Within r2SCAN, Sr2Pt4SnAs3 (P-4m2) is found to have a Sr-4d N(EF) per eV per Sr atom of 0.42, a Pt-5d N(EF) per eV per Pt atom of 0.51, a Sn-5s N(EF) per eV per Sn atom of 0.14, a Sn-5p N(EF) per eV per Sn atom of 0.46, an As-4s N(EF) per eV per As atom of 0.096 and an As-4p N(EF) per eV per As atom of 0.56.
Co9 Si4 Sm1 (I4/mcm) was studied in r2SCAN, where its Sm site magnetic moment without 4f moments equals -0.06 μ_B and its Si site magnetic moment without 4f moments equals -0.05 μ_B.
Co1 Ni1 Se2 (P-4m2) was studied in r2SCAN+rVV10, where its exfoliation energy (E_exf) equals 28.5 meV/Å^2, its per-atom exfoliation energy equals 97 meV per atom, its monolayer DOS at EF equals 0.37 per eV per atom, its work function of the layer equals 4.71 eV and its net magnetisation M of the isolated layer equals 0.10 μB per formula unit.
SrIrPdGa2 (P4/nmm) was studied in r2SCAN, where its DOS at EF equals 0.49 per eV per atom.
Interstitial N in MgMoN2 (P63/mmc) (in the growth that favours it most) was studied in r2SCAN with HSE06 band edges (remark: further charges may be stable), where its defect formation energy of the -1 charge state for EF at the valence band edge equals 6.39 eV.
Hole-type charge carriers in ordered Cd0.5Zn0.5Se (I-42d) was studied in HSE06 with spin–orbit coupling, where its largest ratio of power factor to scattering time at 600 K with a thermopower of at least 100 μV/K in magnitude equals 23 ×10¹⁰ W/(m K² s).
Ge1 La1 Pd1 Sn1 (Cmcm) was studied in r2SCAN, where its DOS at EF equals 0.38 per eV per atom.
B6 Ba2 Mg1 O12 (R-3) (temp. 300 K) was studied in r2SCAN, where its lattice contribution to the thermal conductivity parallel to a equals 2.9 W/m-K, its κ_lat (b axis) equals 2.9 W/m-K and its lattice thermal conductivity along the c axis equals 2.2 W/m-K.